Simulation summary

| Compound | Space group | System | Functional | Result |
|---|---|---|---|---|
| IrMgLi2 | P-43m, cubic | Mn_Mg (next to 4 Ir, 4 Li and 6 Mg), 1 in 8 | HSE12s | electronic density of states near the Fermi level (within about 0.4 eV) 0.263 states/eV per atom; spin polarisation in the vicinity of the Fermi level 0.77 %; cell spin magnetic moment 4.614 μ_B; largest single-site spin moment (m_max) 4.461 μ_B |
| TiCrRb2S4 | Fddd, orthorhombic | - | r2SCAN+rVV10 shifted to the HSE06 gap | calculated E_onset − Eg 0.15 eV; threshold energy for direct absorption of 10 per micrometer 3.30 eV; direct contribution to the absorption coefficient at 589 nm 7.1 per μm; η_max of an ideal 0.5 μm thick solar cell (direct transitions only) 24.3 % |